Computed values

| Formula | Symmetry | Theory | Result |
|---|---|---|---|
| monoclinic BaCo(PO4)2 | #12 | r2SCAN+U | T_N 14 K; magnetic transition temperature (MFA) 34 K; T_CW -55 K; total magnon bandwidth W_mag 23 meV; maximum magnon velocity 14 km s⁻¹; minimum spin-wave velocity 2.2 km s⁻¹ |
| monoclinic CuMg(SeO3)2 | #12 | r2SCAN+U | T_N 10 K; magnetic transition temperature (MFA) 53 K; T_CW -53 K; total magnon bandwidth W_mag 27 meV; maximum magnon velocity 21 km s⁻¹ |
| monoclinic GdICl2 | #12 | r2SCAN+rVV10 | T_N 2.7 K; magnetic transition temperature (MFA) 7.1 K; T_CW -7.3 K; total magnon bandwidth W_mag 0.52 meV; maximum magnon velocity 0.24 km s⁻¹; minimum spin-wave velocity 0.02 km s⁻¹ |
| La2FePtO6 | P-1 | r2SCAN+U | T_N 38 K; magnetic transition temperature (MFA) 55 K; T_CW -43 K; total magnon bandwidth W_mag 7.5 meV; maximum magnon velocity 6.7 km s⁻¹; minimum spin-wave velocity 1.9 km s⁻¹ |
| Gd3ScO6 | R-3 | r2SCAN meta-GGA | T_N 7.3 K; magnetic transition temperature (MFA) 14 K; T_CW -19 K; total magnon bandwidth W_mag 1.1 meV; maximum magnon velocity 0.35 km s⁻¹; minimum spin-wave velocity 0.22 km s⁻¹ |
| MgMnO2 | Fd-3m | r2SCAN meta-GGA | T_N 12 K |
| triclinic CuFe2(AsO4)2(OH)2 | #2 | r2SCAN+U | T_N 48 K; magnetic transition temperature (MFA) 86 K; T_CW -93 K |
| orthorhombic TlGdZnS3 | #63 | r2SCAN+rVV10 | T_N 3.4 K; magnetic transition temperature (MFA) 9.4 K; T_CW -9.7 K; total magnon bandwidth W_mag 0.71 meV; maximum magnon velocity 0.36 km s⁻¹ |